First-principles data

| formula | space group | case | method | remark | result | experiment |
|---|---|---|---|---|---|---|
| Cu2S | P43212 | - | DFT (r2SCAN) | signs depend on the cell's orientation | ions' part of the Pockels coefficient (r41) 0.34 pm/V | - |
| amorphous Sb24Ga8Te68 | - | - | hybrid DFT (HSE06) | a learned potential made the glass | calculated gap without tail states 1.275 eV | - |
| Ni | Fm-3m | - | revTPSS | - | lattice constant a 3.458 Å | a = 3.52 Å (fcc, 298 K) |
| YSrSe2F | P4/nmm | - | DFT (r2SCAN) | - | shear modulus 21.5 GPa; Young's modulus 57.4 GPa; Poisson ratio 0.34; density 4.83 g/cm³; hydrostatic bulk modulus 57.9 GPa; universal anisotropy index 2.4 | - |
| amorphous Ge36Sb26Se38 | - | - | r2SCAN+rVV10 | a learned potential made the glass | density 5.195 g/cm³; Young's modulus 30.552 GPa; mean coordination 3.047; mean bond length 2.584 Å; formation energy -0.048 eV/atom | - |
| interface between Co(0001) and TiSi2(010) (C49 type) | - | - | r2SCAN+rVV10 | this method failed its lab check | work of separation 3.83 J/m²; work of adhesion (at most twice the metal's surface energy) 3.83 J/m²; contact angle 60 degrees | - |
| GeSe monolayer contacted by Ta2Se | - | - | r2SCAN+rVV10 | - | unrelaxed work of separation 0.370 J/m²; spacing 3.263 Å; work function of the contact 3.780 eV; change of vacuum level on adding the sheet 0.176 eV | - |
| Ru3CoAs8 | P2/m | double counting: fixed, bands: pbesol, kelvin: 600 | PBEsol+DMFT at 600 K with a fixed double counting, paramagnetic | - | paramagnet's gap by DMFT 0.0 eV; mass enhancement by DMFT 1.92; electronic heat capacity coefficient γ by DMFT, per formula unit 22.1 mJ/(mol K²); paramagnet's largest lasting local moment along one axis by DMFT 0.49 μB; largest instantaneous local moment along one axis by DMFT 1.43 μB | - |
| beta-trisilicon tetranitride | P63/m | nitrogen vacancy complexed with phosphorus on the silicon site (VN–PSi) | hybrid DFT (HSE06) | P_Si–v_N can rearrange into a lower defect | transition level above valence band (+2/0) 1.74 eV; transition level below conduction band (+2/0) 4.04 eV; transition level above valence band (0/-3) 4.23 eV; transition level below conduction band (0/-3) 1.55 eV | - |
| Hg2AgBS4 | Pmn21 | interstitial hydrogen (H_i) | hybrid DFT (HSE06) | - | transition level above valence band (+1/0) 1.64 eV; transition level below conduction band (+1/0) 0.00 eV | - |
| Ba2PbThO6 | P21/c | - | DFT (r2SCAN) | - | hole mass (along b) 0.76 m_e; hole mass (along a) 1.0 m_e; hole mass (normal to the ab plane) 2.8 m_e | - |
| Cu4Pt3Ni | Immm | - | DFT (r2SCAN) | - | elastic constant (C11) 237 GPa; elastic constant (C12) 171 GPa; elastic constant (C13) 175 GPa; elastic constant (C22) 262 GPa; elastic constant (C23) 172 GPa; elastic constant (C33) 265 GPa | - |
| VRuNi | P-6m2 | - | HISS | - | lowest optical phonon at the zone centre (negative if imaginary) -156.2 cm⁻¹ | - |
| ordered Hf0.2Zr0.8N | I4/m | - | anisotropic Eliashberg theory in r2SCAN | - | superconducting temperature by anisotropic Eliashberg theory in r2SCAN 13.6 K | - |
| GaScBa2S5 | Cmc21 | T = 300 K | r2SCAN+rVV10 | - | frequency below which heat is carried (50%) 42 cm-1; frequency below which heat is carried (90%) 126 cm-1 | - |
| calcium pyroniobate (Ca2Nb2O7) | C2/m | - | DFT (r2SCAN) | - | electron mass (at 2° from a) 1.4 m_e; electron mass (at 2° from the normal to the ab plane) 17 m_e; electron mass (along b) 34 m_e | - |